PBEsol gives hexagonal Ni2SnSb (P-6m2, #187) (biaxially strained by +2.25% in the (11-20) plane) a power reflection coefficient at 589 nm of 54.88 %, a refractive index n (λ = 589 nm) of 2.459, an extinction coefficient κ (λ = 589 nm) of 3.136, a refractive index n (λ = 193 nm) of 1.107 and an extinction coefficient κ (λ = 193 nm) of 2.150. HSE06+BSE gives cubic Sr2HfPtO6 (Fm-3m, #225) (2.5 GPa) a power reflection coefficient at 589 nm of 15.26 % and a refractive index n (λ = 589 nm) of 2.282. r²SCAN-L predicts that B2 NiTi (8 GPa) has a power reflection coefficient at 589 nm of 34.16 %, a refractive index n (λ = 589 nm) of 3.207, an extinction coefficient κ (λ = 589 nm) of 1.336, a refractive index n (λ = 193 nm) of 0.797 and an extinction coefficient κ (λ = 193 nm) of 1.892. r²SCAN predicts that tetragonal AuCu5P (P4/mmm, #123) has a power reflection coefficient at 589 nm of 63.71 %, a refractive index n (λ = 589 nm) of 1.939, an extinction coefficient κ (λ = 589 nm) of 3.568 and an extinction coefficient κ (λ = 193 nm) of 1.636.